First-principles data

- Ti₂MoGa [P4/mmm]: r²SCAN absorption of a small sphere in water (400 to 700 nm) 9.6 μm²/μm³, absorption of a small sphere in water (700 to 1350 nm) 4.1 μm²/μm³
- Fm3̄m GeTe(110)/F4̄3m TiNiSn(110) stack, fit 3: r²SCAN+rVV10 with HSE06 band edges valence offset (film less substrate) 0.540 eV, conduction offset (film less substrate) 0.226 eV
- MoWTl₂O₈ [Immm]: LAK (remark: doubtful: it includes the strain energy of another functional's geometry) energy of mixing from MoTlO4 and WTlO4 in the Cmmm structure 17.02 meV/atom
- SrEr₂S₄ [Pnma], T = 300 K: r²SCAN lattice thermal conductivity within one 100 nm grain (a) 1.1 W/(m K), lattice thermal conductivity within one 100 nm grain (b) 2.9 W/(m K), lattice thermal conductivity within one 100 nm grain (c) 1.4 W/(m K)
- ScCo4Ge6 [I-42m]: r²SCAN quadrupole coupling size (Co) 32.9 MHz, highest NQR line (Co) 7.04 MHz
- La₂Mg₁₂In₇ [P3̄]: r²SCAN plasma frequency 3.05 eV, rms Fermi velocity 4.79 ×10⁵ m/s, resistivity times mean free path 26.7 ×10⁻¹⁶ Ω m², lowest plasma frequency 2.48 eV, highest plasma frequency 3.96 eV, resistivity times mean free path along best axis 16.9 ×10⁻¹⁶ Ω m²
- Sc₆Co₅Ni [Cmmm]: r²SCAN field gradient Vzz (Ni) 0.54 ×10²¹ V/m², field gradient's asymmetry (Ni) 0.78, quadrupole coupling size (Ni) 2.12 MHz, highest NQR line (Ni) 1.16 MHz
- CsPaOS₂ [P2₁/m]: r²SCAN+rVV10 calculated band gap 2.50 eV
- Cu3Al [Pm-3n]: r²SCAN elastic constant (C11) 310 GPa, elastic constant (C12) 65.2 GPa, elastic constant (C44) 17.6 GPa
- V₂Mo₈Al [C2/m]: r²SCAN elastic constant (C11) 355 GPa, elastic constant (C12) 183 GPa, elastic constant (C13) 176 GPa, elastic constant (C22) 358 GPa, elastic constant (C23) 181 GPa, elastic constant (C33) 361 GPa
- Ni2B [I4/mcm], -2.4% uniaxial strain along [001]: HSE (remark: without LO-TO splitting) highest zone-center phonon frequency 461 cm⁻¹
- In₇Te₁₀ [R32], n-type conduction: r²SCAN + SOC (remark: The undoped crystal's own electrons and holes change the coefficient by 10 μV/K or more up to 10¹⁸ per cm³ at 900 K, and the second set's often at heavier doping and lower temperature too. Those values hang on the gap, and on giving electrons and holes the same relaxation time. r2SCAN usually makes a gap too narrow. In the DFT code and without spin-orbit coupling, HSE06 gives these bands a gap of 1.72 eV) highest power factor over relaxation time (300 K) 11 ×10¹⁰ W/(m K² s), highest power factor over relaxation time (600 K) 14 ×10¹⁰ W/(m K² s), highest power factor over relaxation time (900 K) 14 ×10¹⁰ W/(m K² s)